First-principles data

Calculations on F on O's site in BaAl2Ge2O8 [C2/c] (site 8f at 0.05 0.12 0.99) with r2SCAN with HSE06 band edges yield an E_ZPL (hole capture, initial charge -1) of 3.91 eV, a relaxation energy E_rel (hole capture, initial charge -1) of 2.00 eV, a mean phonon energy Eph for capture of a hole by the -1 charge state of 48 meV, a classical barrier ΔEb for non-radiative hole capture in the -1 charge state of 0.45 eV, a peak photon energy emitted if hole capture by the -1 charge state is radiative of 1.91 eV and a photoluminescence linewidth at 300 K for recombination of a valence-band hole with the defect in charge state -1 of 0.86 eV.
With r2SCAN+rVV10, we obtain for Eu2H2IBr [P4mm] an effective mass of conduction electrons within the a–b plane of 0.46 m0 and an electron effective mass along c of 1.8 m0.
Calculations on Na2HfBrI5 [I4mm, #107] with r2SCAN+SOC (remark: doubtful) yield an electron effective mass of 1.21 m0.
With r²SCAN, we obtain for SrBi2O4 [I41, #80] an effective mass of conduction electrons within the a–b plane of 0.60 m0 and an electron effective mass along c of 11 m0.
With PBEsol+DMFT at 600 K with a fixed double counting, we obtain for LaCo9Si4 [I4/mcm, #140] (double counting: fixed, bands: pbesol, kelvin: 600) a share of the density of states projected onto magnetic ions at the poorer gap edge in dynamical mean-field theory (0 if there is no gap or a wide band sets it) of 0.00 %.
Calculations on n-type carriers in Ga4SnSb2Te [I-42m, #121] with HSE06 + spin-orbit coupling yield a Seebeck coefficient α for a doping density of 1e+18/cm³ at 900 K of -461 uV/K, a Seebeck coefficient α for a doping density of 1e+19/cm³ at 900 K of -333 uV/K and a Seebeck coefficient α for a doping density of 1e+20/cm³ at 900 K of -190 uV/K.
With r²SCAN, we obtain for CdAs2 (cadmium diarsenide) [I4122, #98] an incompressibility of 45 GPa.
With N12, we obtain for Y5AgSe8 [I-4] a threshold energy for strong absorption (10 per micrometer) of 2.053 eV, an optical reflectivity at a wavelength of 589 nm of 39.55 %, an index of refraction n for 589 nm light of 4.314, a k at 589 nm of 0.554, an index of refraction n for 193 nm light of 1.710 and a k at 193 nm of 2.229.